DFT results

Task: estimate the r²SCAN result for SnInPd in Cmce, #64.
Answer: unit cell volume 510.0 Å³, number of formula units Z 8 and volume per atom 21.25 Å³

Task: estimate the r²SCAN result for IrAl2O6 in P4_2/mnm, #136.
Answer: unit cell volume (18 atoms) 170.5 Å³ and volume per atom 9.470 Å³

Task: estimate the PET-OMAD-S (machine-learned potential) result for disilicon carbide in P-3m1, #164.
Answer: unit cell volume 89.18 Å³, number of formula units Z 2 and volume per atom 14.86 Å³

Q: What does r²SCAN give for Na2CdGeS4 in I-42m?
A: The unit cell volume (Z = 2) is 399.8 Å³.

Q: What does EAM (force field) give for NiPt2Fe in Pmmm, #47?
A: The unit cell volume (4 atoms) is 50.86 Å³.

Task: estimate the r²SCAN result for PtPd3Ti4Ge4 in P-43m, #215.
Answer: unit cell volume (Z = 1) 208.0 Å³

Task: estimate the optB88-vdW result for germanium telluride in Pmn2_1, #31.
Answer: unit cell volume (Z = 2) 117.6 Å³

Task: estimate the GGA-PBEsol result for BiInRh2La in I4mm, #107.
Answer: unit cell volume 224.3 Å³, number of atoms in the cell 10 and volume per atom 22.43 Å³